Calculated properties

Task: estimate the hybrid DFT (HSE06) result for FrGd2CuS4 [Cmcm].
Answer: computed direct gap Eg^dir 1.91 eV and bandgap calculated with spin–orbit coupling (SOC) 1.87 eV

Q: What does hybrid DFT (HSE06) give for Ta3O6N [Cm]?
A: The computed direct gap Eg^dir is 3.75 eV, the bandgap calculated with spin–orbit coupling (SOC) is 3.37 eV, the D_calc is 7.92 g/cm³ and the energy relative to the most stable decomposition products is -5 meV per atom.